First-principles data

Calculations on SSe₂Sn₃Te₃ in P3m1, #156 with rVV10 (remark: without LO-TO splitting) yield a highest Γ-point phonon frequency of 212 cm-1.
With MS-PBEl, we obtain for AgAlNi₂Te₄ in I4̄2m, #121 (remark: doubtful: it includes the strain energy of another functional's geometry) a formation enthalpy of -0.14 eV per atom.